First-principles data

[r2SCAN] rhombohedral Zn2FeCr3O8 in R-3m: mean spins with what they induce (Fe) = 4.89 μB, mean spins with what they induce (Cr) = 2.92 μB